r2SCAN meta-GGA gives the (11-20) face of trigonal SrIrCoO6 in P312 (5.1 Å film) (remark: doubtful) a surface energy σ of 0.86 J/m^2.
r2SCAN+rVV10 predicts that trigonal RbHgIrCl6 in P312 has an energy offset between the first and second valence bands of 0.01 eV.
r2SCAN meta-GGA predicts that tetragonal Pd2Zn2In in P4/mbm has an Im ε_inter at ħω = 3 eV of 9.8 and an Im ε_inter at ħω = 5 eV of 7.2.
r2SCAN with HSE06 band edges predicts that Ge on La's site in La3CuGeS7 in P63 (in the growth that favours it most) has an E_form (EF at midgap) of 1.00 eV.
r2SCAN meta-GGA gives monoclinic Ga4SiO8 in C2/m (at 300 K) a lattice component of thermal conductivity (κl) of 11 W/(m·K), a lattice thermal conductivity κl in the absence of isotopic disorder of 11 W/(m·K), a lattice thermal conductivity at a grain size of 100 nm of 7.4 W/(m·K), a lattice contribution to the thermal diffusivity of 4.1 mm²/s, a volumetric specific heat at constant volume of 2.78 MJ/(m³ K) and a Cv-weighted anharmonic phonon linewidth as % of frequency of 2.4.
r2SCAN with HSE06 band edges predicts that V on GaN(000-1) (remark: this method failed its lab check) has a Schottky barrier Φn of 0.48 eV and a Schottky barrier Φp of 2.67 eV.
HSE06 hybrid DFT gives the (230) face of orthorhombic Mg2InPN4 in Pmn2_1 (terminated by MgIn (out of Mg4In2P2N4), with N, N, Mg3InP2N4 (out of Mg4In2P2N4) and N beneath, from the bulk band edges) an E_vac − E_CBM of 1.76 eV.
r2SCAN+rVV10 predicts that RuAl2(001) on a SrMg2Sb2(0001) substrate has a work of separation (WoS) of 1.56 J/m^2, a shortest interfacial contact distance of 2.69 Å and a dipole-induced potential shift at the interface of 1.59 eV.
r2SCAN meta-GGA gives orthorhombic ZrNiAu in Pnma a magnetic moment per atom of 0.00 μB/atom.
r2SCAN meta-GGA predicts that Sc2Mg2Pd3 in R-3m has a C11 of 142 GPa, a C12 of 74.5 GPa, a C13 of 58.2 GPa, a C33 of 125 GPa, a C44 of 34.3 GPa and a C14 of 12.1 GPa.
r2SCAN+rVV10 predicts that rhombohedral SrSn4Se8 in R-3m (at 300 K) has a frequency at which the normalised accumulated lattice thermal conductivity for 100 nm crystallites reaches 50% of 36 cm⁻¹ and a frequency at which the normalised accumulated lattice thermal conductivity for 100 nm crystallites reaches 90% of 120 cm⁻¹.
r2SCAN+rVV10 gives monoclinic Ta2Sb5S12 in C2/m a resistivity × MFP, worst axis of 337 ×10⁻¹⁶ Ω m².
r2SCAN meta-GGA gives PtIrO4 in I41md a SOC-corrected cohesive energy of 4.61 eV atom⁻¹.
r2SCAN meta-GGA predicts that tetragonal Sc2SnO2 in I4/mmm has a DOS at the Fermi level of 0.17 per eV per atom.
r2SCAN meta-GGA predicts that hexagonal Ti4SnC2Se in P-6m2 has a bulk modulus B0 of 154 GPa.
r2SCAN meta-GGA gives orthorhombic Cs4Mg2Cd2As3P in Fmm2 (remark: without LO-TO splitting) a highest-frequency Γ mode without LO–TO splitting of 269 cm⁻¹.
r2SCAN with HSE06 band edges predicts that oxygen on the nitrogen site in monoclinic RbC4N5 in P2_1/c (site 4e at 0.43 0.22 0.77) has a ZPL of the conduction-band-to-defect transition (initial charge state +1) of 2.53 eV, a lattice reorganization energy λ (e⁻ capture, initial q = +1) of 0.62 eV, an average vibrational quantum for electron capture by a centre of charge +1 of 147 meV, a classical barrier height Eb for radiationless electron capture at defect charge +1 of 1.48 eV and an Eem (radiative e⁻ capture, initial charge +1) of 1.92 eV.
r2SCAN+rVV10 gives triclinic Rb2TiSe2S in P-1 a distance to the convex hull of 22 meV atom⁻¹, an E_coh per atom of 4.01 eV atom⁻¹ and a calculated density of 3.41 g cm⁻³.
r2SCAN meta-GGA gives monoclinic Zn4CO in P2_1 a ΔEf of -0.45 eV atom⁻¹.
r2SCAN meta-GGA gives CaLaAl3O7 in Cmm2 an electronic dielectric constant of 3.13, an ionic dielectric constant of 8.47, a refractive index of 1.77, a birefringence Δn of 0.038, a below-bandgap Fresnel reflectance of 0.077 and an electronic polarizability of 15.5 Å³ per formula unit.
r2SCAN+rVV10 and r2SCAN predicts that trigonal Mo2Te3Se in P3m1 has a band center of the strongest IR absorption of 241 cm⁻¹, a highest infrared intensity among the vibrational modes of 281 km/mol, a total IR intensity of 490 km/mol and a highest infrared-active longitudinal optical mode frequency of 319 cm⁻¹.
r2SCAN meta-GGA gives the 193Ir Mössbauer spectrum of orthorhombic TiIrZn in Cmcm a δ(Ir) relative to metallic Ir of 1.48 mm/s.
r2SCAN meta-GGA gives a dilute H solute in Ga2Hf5N3 in R-3m a heat of solution of hydrogen on the nitrogen sublattice of 0.36 eV, a ΔH_sol(H on N site) at saturation of 0.99 eV and a volume change per H atom substituting for N of 1.1 Å³.
DFT (PBEsol) predicts that monoclinic Ag2PbGeS2Se2 in C2 has a polycrystalline transverse sound velocity of 1.418 km s⁻¹ and a Debye temperature ΘD from the average sound velocity of 166.2 K.
r2SCAN+rVV10 gives rhombohedral Tl4Sm3ErS8 in R-3m (remark: 4f levels left out) a distance to the convex hull of 3 meV atom⁻¹, a calculated density of 6.65 g cm⁻³ and a ΔHf (incl. SOC) of -1.676 eV atom⁻¹.
r2SCAN meta-GGA gives Hf2N2Te in Immm a hole eff. mass (b direction) of 0.33 m_0, a mh* along a of 0.89 m_0 and a m*h,∥c of 20 m_0.
r2SCAN+U predicts that Ni(SO4)2 in R3 has a μ0M of 0.20 T.
r2SCAN meta-GGA gives Pb2TiO(AsO4)2 in P21/c an As–O nearest-neighbor distance of 1.66 Å, a Ti–O nearest-neighbor distance of 1.75 Å and a Pb–O nearest-neighbor distance of 2.43 Å.
r2SCAN+rVV10 gives a two-dimensional (2D) nanosheet of orthorhombic VSnS4 in Pmn2_1 (1 layer) a largest local magnetic moment (spin contribution) of 1.127 Bohr magnetons.
r2SCAN meta-GGA gives tetragonal FePd6Sb in P4/mmm a bulk modulus B0 of 174 GPa.
r2SCAN meta-GGA gives Ti7Mn4Co4Ga in P-43m a calculated density of 7.05 g cm⁻³, an energy above the convex hull of competing phases of 77 meV atom⁻¹, an E_coh per atom of 4.47 eV atom⁻¹ and a D(EF) of 0.30 per eV per atom.
r2SCAN meta-GGA gives hexagonal ScCu2In in P6_3/mmc an abs(CQ) for Cu of 9.08 MHz, a highest-frequency Cu NQR line of 4.54 MHz, a zz component of the In electric-field-gradient tensor in its principal axis system of 19.4 ×10²¹ V/m², a quadrupole asymmetry parameter for indium of 0.00, an abs(CQ) for In of 363 MHz and a highest-frequency In NQR line of 60.4 MHz.